Simulation summary

r²SCAN+rVV10 predicts that Mn2Re4O16(O2)·12H2O (space group P-1) has a density of 3.50 g/cm3, a ΔE vs. competing phases of 49 meV/atom and an E_coh of 4.31 eV atom⁻¹.
HSE06 predicts that tetragonal SrMg2Pb2 (space group I4/mmm) has a lowest Γ-point phonon frequency excluding acoustic modes (imaginary reported as negative) of 41.03 1/cm.
r²SCAN+U gives cubic Ba2PaWO6 (space group Fm-3m) a formation energy per atom of -3.18 eV atom⁻¹.
r2SCAN gives Nb10Ga6C (space group P-31m) a ρλ product along the least favorable axis of 31.5 ×10⁻¹⁶ Ω m².
the study of doping limits (r²SCAN+rVV10, against HSE06's band edges) gives CaIn2Se4 (space group R-3m) an E_F − E_V at the p-type doping limit of 0.96 eV, an n-type doping limit below the CBM of -1.11 eV and a max(n-type doping limit below CBM, p-type doping limit above VBM) of 0.96 eV.
HSE06 gives orthorhombic TiP4O12 (space group Pbcn) a calculated minimum vertical gap between the valence and conduction bands of 4.63 eV and a calculated fundamental gap including spin–orbit effects of 4.61 eV.
HSE06 predicts that Ta2NbSe2S4 (space group Cm) has a calculated minimum vertical gap between the valence and conduction bands of 0.77 eV.
r2SCAN predicts that orthorhombic perovskite YScO3 has a distance to the convex hull of 15 meV/atom, an E_coh of 7.19 eV atom⁻¹ and a density of 4.93 g/cm3. In the lab, it shows a density of 4.931 g/cm³ (perovskite, from unit-cell volume).
r²SCAN+rVV10 predicts that a-Bi0.66Pb0.34O1.33 (remark: a learned potential made the glass; the cells have voids) has a mean Born effective charge (BEC) on bismuth atoms of 3.67 e, a mean Born effective charge (BEC) on oxygen atoms of -2.52 e and a mean Born effective charge (BEC) on lead atoms of 2.76 e.
HSE06 predicts that the (010) surface of ScPdAu4 (space group C2/m) (12.9 Å film) has a calculated energy gap of 0.00 eV.
AM05 gives orthorhombic PtTe5 (space group Cmmm) a calculated energy gap of 0.00 eV.
r²SCAN+rVV10 predicts that cubic ZrIr3 (110) on orthorhombic LaScO3 (100) has a shortest nearest-neighbour distance across the interface of 2.03 Å and a dipole-induced potential shift at the interface of 0.471 eV.